| formula | symmetry | functional | result |
|---|---|---|---|
| C49 HfSi2 | Cmcm | r2SCAN+rVV10 | current spin polarisation (positive for majority spin) 0.00 %; rms group velocity of electrons at the Fermi energy 6.71 10⁵ m/s; lowest Drude plasma frequency in any crystal direction 2.65 eV; ρ × λ 23.1 10⁻¹⁶ Ω m²; (ρλ)_min (best transport axis) 16.7 10⁻¹⁶ Ω m²; ρ_0λ along the worst transport axis 41.2 10⁻¹⁶ Ω m² |
| cubic Rh₂Zr₄N | Fd3̄m | DFT (r2SCAN) | current spin polarisation (positive for majority spin) 0.00 %; lowest Drude plasma frequency in any crystal direction 1.95 eV; ħω_p (largest principal component) 1.95 eV; ρ × λ 22.4 10⁻¹⁶ Ω m²; (ρλ)_min (best transport axis) 22.4 10⁻¹⁶ Ω m²; ρ_0λ along the worst transport axis 22.4 10⁻¹⁶ Ω m² |
| rock salt yttrium monosulfide | - | DFT (r2SCAN) | current spin polarisation (positive for majority spin) 0.00 %; lowest Drude plasma frequency in any crystal direction 6.93 eV; ħω_p (largest principal component) 6.93 eV; ρ × λ 10.0 10⁻¹⁶ Ω m²; (ρλ)_min (best transport axis) 10.0 10⁻¹⁶ Ω m²; ρ_0λ along the worst transport axis 10.0 10⁻¹⁶ Ω m² |
| MnAl3 | I4/mmm | DFT (r2SCAN) | current spin polarisation (positive for majority spin) 0.00 %; lowest Drude plasma frequency in any crystal direction 3.36 eV; ħω_p (largest principal component) 4.27 eV; ρ × λ 15.8 10⁻¹⁶ Ω m²; (ρλ)_min (best transport axis) 14.0 10⁻¹⁶ Ω m²; ρ_0λ along the worst transport axis 21.1 10⁻¹⁶ Ω m² |
| cubic Co₂MnV | Fm3̄m | DFT (r2SCAN) | current spin polarisation (positive for majority spin) 69 %; lowest Drude plasma frequency in any crystal direction 3.84 eV; ħω_p (largest principal component) 3.84 eV; ρ × λ 11.7 10⁻¹⁶ Ω m²; (ρλ)_min (best transport axis) 11.7 10⁻¹⁶ Ω m²; ρ_0λ along the worst transport axis 11.7 10⁻¹⁶ Ω m² |